Computed values

1. Y$_8$Si$_3$AsTe$_3$ (space group R$\bar{3}$m): r2SCAN+rVV10 partial DOS of Y 4d states at E$_F$ per eV and Y atom 0.42, partial DOS of Si 3p states at E$_F$ per eV and Si atom 0.10, partial DOS of As 4s states at E$_F$ per eV and As atom 0.003, partial DOS of As 4p states at E$_F$ per eV and As atom 0.012, partial DOS of Te 5s states at E$_F$ per eV and Te atom 0.002, partial DOS of Te 5p states at E$_F$ per eV and Te atom 0.059
2. HfGa$_4$Al (space group P2$_1$/m): r2SCAN meta-GGA imaginary part of the dielectric constant due to interband transitions at 3 eV 23, imaginary part of the dielectric constant due to interband transitions at 5 eV 7.8
3. β-silver metavanadate (space group Cm), H interstitial defect: r2SCAN with HSE06 band edges transition level ε(+1/0) measured from the VBM 1.64 eV, donor ionization energy (+1/0) 1.21 eV
4. Zn$_2$AlAsO$_6$ (space group C2/c), at T = 300 K: r2SCAN meta-GGA ω at 50% κ$_{ph}$ accumulation 60 cm-1, ω at 90% κ$_{ph}$ accumulation 135 cm-1
5. ordered Cs$_{1.5}$K$_{0.5}$CoBr$_4$ (space group P$\bar{3}$m1): r2SCAN+U+rVV10 highest spin moment in any atom-centred sphere 2.59 Bohr magnetons
6. B19 TiAu martensite, neutral Au vacancy defect, Au-rich conditions: r2SCAN meta-GGA energy of formation with atoms fixed at their unrelaxed positions 2.49 eV, change in total magnetization 0.0 Bohr magnetons
7. SrGaSbO (space group P6$_3$mc): HSE06 with spin–orbit coupling Seebeck tensor component S$_{aa}$ at 900 K without doping -47 μV K⁻¹
8. MgZr$_2$Ga$_9$ (space group P4/mmm): r2SCAN meta-GGA mean Bader charge on magnesium atoms 1.61 e, mean Bader charge on zirconium atoms 1.30 e, mean Bader charge on gallium atoms -0.47 e
9. La2Pd3Al9 (space group Cmcm): r2SCAN meta-GGA product of resistivity and electron mean free path along the least favourable axis 49.4 ×10⁻¹⁶ Ω m²
10. trigonal BaSnWO₆ (space group #149): r2SCAN+rVV10 V/N 15.5 Å³ per atom
11. Pnma IrSi(101) on Fm-3m Cu(111), fit 3: r2SCAN+rVV10 work of separation 3.54 J m-2, shortest distance across the interface 2.23 angstrom, V$_{CPD}$ 0.216 eV
12. Mn6Ga2C (space group P4/mmm): r2SCAN meta-GGA heat of formation -0.16 eV atom⁻¹
13. Sr$_2$Pt$_4$Zn$_3$Ga (space group P$\bar{4}$m2): r2SCAN meta-GGA (remark: metallic, and in good metals electrons carry most of the heat) B/G ratio 3.80, compressional wave velocity 3.63 km/s, speed of sound (transverse waves) 1.60 km/s, Debye sound velocity v$_D$ 1.81 km/s, Debye temperature 200 K, minimal lattice thermal conductivity (k$_{min}$) 0.53 W/(m·K)
14. KCuHfSe$_2$S (space group Cmcm), at T = 300 K: r2SCAN meta-GGA lattice thermal conductivity 2.3 W/(m·K), phonon thermal conductivity of the isotopically pure crystal 2.3 W/(m·K), phonon thermal conductivity for a grain size of 100 nm 1.8 W/(m·K), lattice thermal diffusivity 1.3 mm²/s, constant-volume volumetric heat capacity ρc_v 1.72 MJ/(m³ K), heat-capacity-weighted anharmonic linewidth (% of frequency) 3.6
15. hexagonal gallium sesquisulfide: r2SCAN meta-GGA 11 component of the elastic stiffness tensor in Voigt notation 63.1 GPa, 12 component of the elastic stiffness tensor in Voigt notation 18.4 GPa, 13 component of the elastic stiffness tensor in Voigt notation 18.6 GPa, 33 component of the elastic stiffness tensor in Voigt notation 111 GPa, 44 component of the elastic stiffness tensor in Voigt notation 26.8 GPa
16. ZrTi$_2$Pt$_3$Si$_3$ (space group P3m1), under biaxial strain of +2% in the (0001) plane, other dimensions fixed: HLE16 theoretical smallest direct gap 1.210 eV
17. KTlSe$_3$ (space group Cmc2$_1$): HSE06 hybrid DFT theoretical lowest direct bandgap 1.03 eV, theoretical electronic band gap E$_g$ with SOC included 0.82 eV, theoretical SOC-corrected minimum direct gap 0.84 eV
18. MnGa2Se4 (space group I-4), at 300 K: r2SCAN meta-GGA phonon frequency below which 50% of the heat is carried for a grain size of 100 nm 46 cm-1, phonon frequency below which 90% of the heat is carried for a grain size of 100 nm 90 cm-1
19. cubic ReO3 (space group Pm-3m), at 6 GPa: HSE06 hybrid DFT electronic DOS in a window of about ±0.2 eV centered on the Fermi energy 0.176 states/eV per atom, Fermi velocity averaged over the Fermi surface 10.72 10⁵ m/s
20. CaMnFeC$_2$ (space group I$\bar{4}$m2): r2SCAN with spin–orbit coupling MAE/V 1.22 MJ/m³, MAE 0.23 meV per magnetic atom, magnetocrystalline anisotropy field μ₀H_A 5.8 T, magnetic hardness parameter 2.35, theoretical (BH)_max 55 kJ/m³, spin magnetization 0.53 T
21. tetragonal URu₂Si₂ (space group #139): revPBE heat of formation -0.68 eV atom⁻¹
22. BaLaCuSe$_2$S (space group Cmcm): r2SCAN+rVV10 11 component of the elastic stiffness tensor in Voigt notation 99.4 GPa, 12 component of the elastic stiffness tensor in Voigt notation 36.7 GPa, 13 component of the elastic stiffness tensor in Voigt notation 26.5 GPa, 22 component of the elastic stiffness tensor in Voigt notation 69.9 GPa, 23 component of the elastic stiffness tensor in Voigt notation 36.8 GPa, 33 component of the elastic stiffness tensor in Voigt notation 106 GPa
23. stannite CCdTS (space group I$\bar{4}$2m), Cu vacancy migration, ion charge: 1, path: the easiest that leads in all three directions: r2SCAN on a learned potential's paths energy barrier for 3D migration 1.30 eV
24. C$_{16}$H$_{16}$O$_3$ (space group P$\bar{1}$): r2SCAN+rVV10 24 component of the elastic stiffness tensor in Voigt notation -4.8 GPa, 25 component of the elastic stiffness tensor in Voigt notation 0.1 GPa, 26 component of the elastic stiffness tensor in Voigt notation -1.2 GPa, 34 component of the elastic stiffness tensor in Voigt notation 3.8 GPa, 35 component of the elastic stiffness tensor in Voigt notation 3.1 GPa, 36 component of the elastic stiffness tensor in Voigt notation 0.3 GPa